Computed values

| Formula | Space group | Case | Theory | Remark | Result |
|---|---|---|---|---|---|
| magnesium gold boride MgAuB4 | P6/mmm, hexagonal | m/n superlattice, m = 1, n = 1 | PET-OMat-S (machine-learned potential) | doubtful: the cell is unstable against strain in DFT | C11 364.5 GPa; C12 146.3 GPa; C13 74.35 GPa; C33 217.5 GPa; C44 -164.6 GPa |
| Au-Ni-Sn compound Au3NiSn3 | R-3, rhombohedral | - | PET-OMat-S (machine-learned potential) | - | C11 80.82 GPa; C12 98.27 GPa; C13 59.49 GPa; C33 92.83 GPa; C44 13.98 GPa |
| Au-In-Sn compound Au6InSn | Fm-3m, cubic | - | PET-OMat-S (machine-learned potential) | - | C11 99.39 GPa; C12 89.75 GPa; C44 -8.16 GPa |
| scandium rhodium hydride ScRhH6 | R-3m, rhombohedral | in the YRhH6 lattice | r2SCAN | - | C11 110.7 GPa; C12 26.68 GPa; C13 24.56 GPa; C33 119.8 GPa; C44 -76.78 GPa |
| TaNi | Pm-3m | - | PET-OMat-S (machine-learned potential) | doubtful: the cell is unstable against strain in DFT | C11 178.4 GPa; C12 201.7 GPa; C44 37.58 GPa |
| TaRhCoZn | F-43m | - | PBEsol | doubtful: the cell is unstable against strain in DFT | C11 206.4 GPa; C12 233.8 GPa; C44 109.0 GPa |
| Ti-Au-Ga compound TiAu2Ga | Fm-3m, cubic | - | PET-OMAD-S (machine-learned potential) | - | C11 135.7 GPa; C12 142.7 GPa; C44 45.28 GPa |